DFT results

[HSE06 hybrid DFT] Ga₃SrZn (Fmm2): cell volume (20 atoms) = 419.9 Å³
[DFT (PBEsol)] CuNbO₃ (R3c): cell volume (hexagonal axes, Z = 6) = 328.1 Å³
[PET-OMat-S (machine-learned potential)] LuCoF5 (C2/c): cell volume (28 atoms) = 401.9 Å³
[GFN1-xTB (tight binding)] 1T-PtS₂ (P-3m1) (remark: doubtful: it relaxed to a cell whose proportions differ from the given one's by over 8%): cell volume (Z = 1) = 48.32 Å³, volume per atom = 16.11 Å³